DFT results

compound & symmetry & theory & result \\
\hline
HfTiSi$_{4}$ & Amm2, no. 38 & PET-OMat-S (machine-learned potential) & unit cell volume 184.9 Å³; number of formula units Z 2; volume per atom 15.41 Å³ \\
GdReH$_{4}$ & Cmcm, no. 63 & r2SCAN & unit cell volume (24 atoms) 224.2 Å³ \\
Pb$_{6}$S$_{2}$SeTe$_{3}$ & Pmmm, no. 47 & r2SCAN+rVV10 & unit cell volume (Z = 1) 371.0 Å³ \\
Ti$_{6}$CN & P-31c, no. 163 & r2SCAN & unit cell volume 225.6 Å³; number of formula units Z 2; volume per atom 14.10 Å³ \\
dinickel germanide (Ni$_{2}$Ge) & P6$_{3}$/mmc, no. 194 & LDA & unit cell volume (Z = 2) 67.00 Å³; volume per atom 11.17 Å³ \\
Rb2NaBaF6 & Fm-3m & r2SCAN & unit cell volume (40 atoms) 807.0 Å³ \\
Na$_{3}$TaTe$_{4}$ & R3m, no. 160 & r2SCAN+D3(BJ)-ATM & unit cell volume (hexagonal axes, 24 atoms) 756.5 Å³ \\
NaB12 & Fm-3m & PBE & unit cell volume (52 atoms) 418.6 Å³ \\
CeRh$_{3}$B$_{2}$ & P6/mmm, no. 191 & PBE & unit cell volume 80.70 Å³; number of atoms in the cell 6 \\
Nb$_{6}$Mo & C2/m, no. 12 & PBEsol & unit cell volume (14 atoms) 240.1 Å³ \\
C$_{6}$H$_{5}$FN$_{2}$ & P-1, no. 2 & rVV10 & unit cell volume 281.0 Å³; number of atoms in the cell 28 \\
Y$_{2}$Cu$_{6}$Zn & P-3m1, no. 164 & r2SCAN & unit cell volume 141.8 Å³; number of formula units Z 1 \\
ZnGeSbP & Cc & r2SCAN+rVV10 & unit cell volume 376.2 Å³; number of formula units Z 4 \\
KCuS & P63/mmc & WC & unit cell volume (Z = 2) 126.7 Å³ \\
CdSnO3 & Pca21 & PBEsol & unit cell volume (Z = 4) 249.0 Å³; volume per atom 12.45 Å³ \\
LaMg$_{4}$Ge$_{2}$ & P4$_{2}$/mnm, no. 136 & r2SCAN & unit cell volume 311.1 Å³; number of formula units Z 2 \\
LaTa$_{2}$Ir$_{2}$ & Fmmm, no. 69 & optB88-vdW & unit cell volume (20 atoms) 429.9 Å³ \\
HfZrZn$_{4}$ & Immm, no. 71 & r2SCAN & unit cell volume 201.1 Å³; number of formula units Z 2; volume per atom 16.76 Å³ \\
fluorite-type LaH2 & Fm-3m & LDA & unit cell volume 171.4 Å³; number of atoms in the cell 12 \\
ordered CdTe$_{0.75}$Se$_{0.25}$ & Pmm2, no. 25 & r2SCANh & unit cell volume 267.0 Å³; number of atoms in the cell 8 \\
KNaIn2Te4 & I-4 & HSE06 & unit cell volume 645.3 Å³; number of formula units Z 2 \\
NaReO4 & I41/a & r2SCAN & unit cell volume 329.6 Å³; number of atoms in the cell 24 \\
ZrRuCuZn & Pmmm, no. 47 & SG4 & unit cell volume 59.20 Å³; number of atoms in the cell 4 \\
Al$_{4}$PBiSb$_{2}$ & I-42m, no. 121 & PBEsol & unit cell volume (Z = 4) 876.7 Å³ \\
lithium orthophosphate (Li$_{3}$PO$_{4}$) & I-42m, no. 121 & LDA & unit cell volume 148.2 Å³; number of formula units Z 2 \\
Lu$_{2}$ZnSb & Amm2, no. 38 & r2SCAN & unit cell volume (Z = 2) 188.2 Å³ \\
ordered AlAs$_{0.25}$Sb$_{0.75}$ & I-42m, no. 121 & PBEsol & unit cell volume 441.6 Å³; number of atoms in the cell 16 \\
orthorhombic rhenium(IV) oxide & - & r2SCAN & unit cell volume 124.8 Å³; number of formula units Z 4 \\
K2AcScSe4 & P2/m & r2SCAN & unit cell volume 244.5 Å³; number of atoms in the cell 8 \\
In4BiSe3 & I4/mmm & r2SCAN & unit cell volume (16 atoms) 425.0 Å³ \\
BaCu$_{2}$SiSe$_{3}$S & P1, no. 1 & r2SCAN+rVV10 & unit cell volume 191.6 Å³; number of atoms in the cell 8; volume per atom 23.95 Å³ \\
Pb$_{3}$HfTi$_{2}$O$_{9}$ & P-3m1, no. 164 & PBEsol & unit cell volume 190.6 Å³; number of atoms in the cell 15 \\